Computed values

r2SCAN with spin-orbit coupling predicts that pilsenite (Bi4Te3) has a r2SCAN+SOC band gap of 0.00 eV and a topologically nontrivial band gap (r2SCAN) of 0.00 eV.
r2SCAN with spin-orbit coupling predicts that LiBiI in R-3m has a r2SCAN+SOC band gap of 0.00 eV and a topologically nontrivial band gap (r2SCAN) of 0.00 eV.